Calculated properties

Task: estimate the r2SCAN+rVV10 result for ScMgYSe4 in #74 (for T = 300 K).
Answer: median mean free path of heat-carrying phonons 97 nm, median group speed of heat-conducting phonon modes 2.2 km s⁻¹ and median relaxation time τ of the heat carriers 38 ps

Task: estimate the r²SCAN result for ZnCu6Rh in #187.
Answer: unscreened free-electron (Drude) plasma energy 4.48 eV, lowest principal unscreened plasma frequency 3.97 eV, plasmonic quality factor −ε1/ε2 at 633 nm 0.71, opaque-surface solar absorptance α_sol 29 %, visible light transmittance of a 10 nm film 24 % and spectral width of the indefinite-permittivity range 0.00 eV

Task: estimate the r2SCAN+rVV10 with HSE06 band edges result for Pnma BaI2(100) on I41/a CaMoO4(001).
Answer: valence band step from CaMoO4 to BaI2 2.37 eV and conduction band step from CaMoO4 to BaI2 1.45 eV

Q: What does r²SCAN give for ScIn4N5 in Pnnm?
A: The ρ is 6.17 g/cm³, the decomposition energy (negative if stable) is 73 meV/atom and the cohesive energy is 4.20 eV/atom.